Calculated properties

With r²SCAN, we obtain for Ni$_{2}$Al$_{3}$ [I4/mmm] a volume of the conventional unit cell of 124.6 Å³ and a number of formula units Z of 2. Calculations on MgRhBe [Pnma] with GGA-PBE yield a volume of the conventional unit cell (Z = 4) of 164.4 Å³ and a volume per atom of 13.70 Å³. With r²SCAN, we obtain for Ni$_{3}$PtGe$_{4}$ [Pm] a volume of the conventional unit cell of 113.0 Å³ and a number of atoms in the cell of 8. With r²SCAN, we obtain for ScZr$_{2}$Au$_{6}$ [C2/m] a volume of the conventional unit cell of 338.4 Å³ and a number of formula units Z of 2. Calculations on Hf$_{3}$Zr$_{5}$N$_{8}$ [P$\bar{6}$m2] with PET-OMAD-S (machine-learned potential) yield a volume of the conventional unit cell (16 atoms) of 185.3 Å³. Calculations on Ba2TiRuO6 [Amm2] with SevenNet-0 (machine-learned potential) yield a volume of the conventional unit cell (Z = 2) of 267.1 Å³ and a volume per atom of 13.35 Å³. With WC, we obtain for TiHfCN [P3m1] a volume of the conventional unit cell (4 atoms) of 43.59 Å³. With MACE-MPA-0 (machine-learned potential), we obtain for B$_{2}$Al$_{2}$AsPSb$_{2}$ [R3m] a volume of the conventional unit cell (hexagonal axes, 24 atoms) of 491.0 Å³. With r2SCAN+U, we obtain for V4O7F6 [R3] a volume of the conventional unit cell (hexagonal axes, Z = 3) of 715.0 Å³. With r2SCAN+rVV10, we obtain for Cd3Hg3Se2Te2S2 [Cm] a volume of the conventional unit cell (24 atoms) of 704.2 Å³. With r²SCAN, we obtain for CuO [P42/mmc] a volume of the conventional unit cell (Z = 2) of 42.92 Å³ and a volume per atom of 10.73 Å³. Calculations on AlBPN [Pmc2$_{1}$] with PET-OMat-S (machine-learned potential) yield a volume of the conventional unit cell (8 atoms) of 93.58 Å³. Calculations on Ni$_{3}$Ag$_{3}$GaBi [Pmm2] with GGA-PBEsol yield a volume of the conventional unit cell (Z = 1) of 127.9 Å³. Calculations on Y$_{2}$ZnMg [P4/mmm] with PET-OMAD-S (machine-learned potential) yield a volume of the conventional unit cell of 96.44 Å³ and a number of formula units Z of 1. Calculations on uranium nitride bromide [P4/nmm] with HSE06+D3 yield a volume of the conventional unit cell of 112.3 Å³, a number of formula units Z of 2 and a volume per atom of 18.71 Å³. With r²SCAN, we obtain for BaCuZn$_{4}$ [C2/m] a volume of the conventional unit cell of 493.0 Å³ and a number of formula units Z of 4. Calculations on Ba21OSe6S8F12 [P31m] with r²SCAN yield a volume of the conventional unit cell (Z = 1) of 1362 Å³. Calculations on ZnBiI [Cmcm] with MACE-MPA-0+D3(BJ) (machine-learned potential) yield a volume of the conventional unit cell (12 atoms) of 411.0 Å³. Calculations on Fe$_{3}$Ti$_{4}$O$_{13}$ [Cm] with r2SCAN+U yield a volume of the conventional unit cell of 457.6 Å³, a number of atoms in the cell of 40 and a volume per atom of 11.44 Å³. With GGA-PBEsol, we obtain for ScBi$_{2}$FeO$_{6}$ [R3] (remark: not the ground state) a volume of the conventional unit cell (hexagonal axes, 30 atoms) of 387.7 Å³. Calculations on BaLuCuS$_{2}$Se [Cmcm] with GGA-PBEsol yield a volume of the conventional unit cell (24 atoms) of 547.8 Å³. With LDA, we obtain for BaSrCa4P2Sb2 [I4mm] a volume of the conventional unit cell of 683.5 Å³ and a number of atoms in the cell of 20. With vdW-DF3-opt2, we obtain for Ag$_{2}$IrBr$_{6}$ [P$\bar{3}$1m] a volume of the conventional unit cell (9 atoms) of 239.5 Å³. With GGA-PBEsol, we obtain for Zr$_{2}$CoGe [P2$_{1}$/m] a volume of the conventional unit cell of 138.3 Å³ and a number of atoms in the cell of 8. Calculations on Na$_{4}$Zn$_{3}$Se$_{5}$ [Pnma] with r²SCAN yield a volume of the conventional unit cell (Z = 4) of 1083 Å³. With r²SCAN, we obtain for YZr$_{3}$ [Pmmn] a volume of the conventional unit cell of 202.9 Å³ and a number of formula units Z of 2. With r²SCAN, we obtain for Ta$_{4}$Rh$_{3}$ [P6/mmm] a volume of the conventional unit cell (7 atoms) of 113.1 Å³. Calculations on IrRu [P$\bar{3}$m1] with BLYP yield a volume of the conventional unit cell (Z = 4) of 119.3 Å³ and a volume per atom of 14.91 Å³. Calculations on CaCoV$_{2}$O$_{5}$ [C222$_{1}$] with r2SCAN+U yield a volume of the conventional unit cell of 380.2 Å³ and a number of atoms in the cell of 36. With r²SCAN, we obtain for ZrNb$_{6}$Sn$_{6}$ [P6/mmm] a volume of the conventional unit cell of 273.4 Å³ and a number of formula units Z of 1. Calculations on GeSi$_{4}$C$_{5}$ [P3m1] with PET-OMat-S (machine-learned potential) yield a volume of the conventional unit cell of 108.2 Å³ and a number of formula units Z of 1. Calculations on CaTb$_{3}$Y$_{12}$N$_{16}$ [R3m] with r²SCAN yield a volume of the conventional unit cell (hexagonal axes, Z = 3) of 1416 Å³.